DFT results

crystal, space group, case, theory, result
ZrGeSb, "P4/nmm, #129", -, r2SCAN+rVV10, work of adhesion to Mg(0001) by r2SCAN+rVV10 1.81 J/m²; energy of the interface with Mg(0001) by r2SCAN+rVV10 -0.02 J/m²; wetting ratio with Mg(0001) by r2SCAN+rVV10 1.276
Ho-Pt-Al compound Ho3Pt2Al4, "P-6, #174", partner: Mg(0001), r2SCAN+rVV10, work of adhesion to Mg(0001) by r2SCAN+rVV10 1.99 J/m²